First-principles data

Crystal & Symmetry & Case & Functional & Remark & Result & experiment \\
\hline
tetragonal ordered MgSe₀.₂S₀.₈ & I4/mmm, No. 139 & - & AFQMC on cohesion (with the RPA's size correction) & - & cohesive energy by AFQMC 3.93 eV per atom; share of the cohesive energy that comes from correlation 32 % & - \\
melt-quenched amorphous La₂O₃ & - & - & r2SCAN+rVV10 & a learned potential made the glass; this method failed its lab check; its conductivities tend to be low & Allen-Feldman thermal conductivity (600 K) 0.792 W/(m K) & - \\
La5Ti4O15 & P21/c & - & r2SCAN+U & - & energy above hull 43 meV/atom; density 6.32 g/cm³ & - \\
monoclinic AlNbO4 & C2/m & W on Nb's site & r2SCAN with HSE06 band edges & further charges may be stable & zero phonon line (hole capture at charge 0) 4.08 eV; relaxation energy (hole capture at charge 0) 0.86 eV; mean phonon energy (hole capture at charge 0) 92 meV; emission peak if radiative (hole capture at charge 0) 3.23 eV & - \\
tetragonal Rh₅Pt₂ & I4/mmm, No. 139 & point defect V_Rh (q = 0) (site 1 of 3), 35-atom supercell & PBEsol+DMFT & - & largest lasting moment of a d shell in the paramagnet 0.187 μB; largest instantaneous moment of a d shell 1.328 μB & - \\
trigonal Ca₂SF₂ & P3̄m1, No. 164 & at a temperature of 300 K & r²SCAN & - & lattice thermal conductivity (a) 6.1 W/(m K); lattice thermal conductivity (b) 6.1 W/(m K); lattice thermal conductivity (c) 7.7 W/(m K) & - \\
triclinic La₄Bi₂O₉ & P1, No. 1 & - & r²SCAN & - & refractive indices for light polarised (at θ = 37° from z and φ = 159° from x) 1.960; refractive indices for light polarised (at θ = 57° from z and φ = −51° from x) 2.019; refractive indices for light polarised (at θ = 75° from z and φ = 48° from x) 2.077 & - \\
Bi2Ti4O11 & C2/c & carriers: electrons & HSE06 & - & electron mass in HSE06, in the lightest direction 0.89 mₑ; electron mass in HSE06, in the heaviest direction 7.32 mₑ; density-of-states mass of the electrons in HSE06 2.38 mₑ; assured density-of-states mass of the electrons in HSE06 1.38 mₑ; complexity factor of the electrons in HSE06 1.5; assured complexity factor of the electrons in HSE06 0.6 & - \\
In3CrO6 & R-3 & - & r2SCAN+U & - & energy above hull 13 meV/atom; density 6.68 g/cm³ & - \\
tetragonal CaCoZnGa₂ & P4/mmm, No. 123 & - & r²SCAN & - & quadrupole coupling size (Co) 16.7 MHz; highest NQR line (Co) 3.58 MHz; field gradient Vzz (Zn) -10.9 ×10²¹ V/m²; field gradient's asymmetry (Zn) 0.00; quadrupole coupling size (Zn) 32.2 MHz; highest NQR line (Zn) 9.65 MHz & - \\
rutile SnO2 & P42/mnm & -2.4% biaxial strain in the (100) plane & HSE06 & - & calculated smallest direct gap 3.250 eV; energy relative to the unstrained cell 13.30 meV/atom; mean in-plane stress, positive in tension -7.384 GPa & unstrained SnO2 (rutile, P42/mnm): band gap = 3.7 eV (0 K) \\
triclinic RhS₂O₆F₂ & P1̄, No. 2 & - & HSE06 & - & calculated least direct gap 3.45 eV & - \\
orthorhombic BaSc₂Te₄ & Pnma, No. 62 & - & r2SCAN+rVV10 & without LO-TO splitting & highest zone-center phonon frequency 245 cm-1 & - \\
Cu(111) on YB6(111) (calcium hexaboride structure) & - & - & r2SCAN+rVV10 & - & work of separation 2.15 J/m²; work of adhesion (at most twice the metal's surface energy) 2.15 J/m²; contact angle 81 degrees; spacing 1.75 Å & - \\
monoclinic Sr₂ErMoO₆ & P2₁/c, No. 14 & - & r2SCAN+U & - & rms displacement along one axis at 298 K (Sr) 0.089 Å; rms displacement along one axis at 298 K (Er) 0.062 Å; rms displacement along one axis at 298 K (Mo) 0.056 Å; rms displacement along one axis at 298 K (O) 0.092 Å & - \\
trigonal SnS₂ (0001) grown on InSe (0001) (P6₃/mmc), coincidence cell 2 & - & - & r2SCAN+rVV10 with HSE06 band edges & - & valence offset (film less substrate) -1.52 eV; conduction offset (film less substrate) -0.363 eV & - \\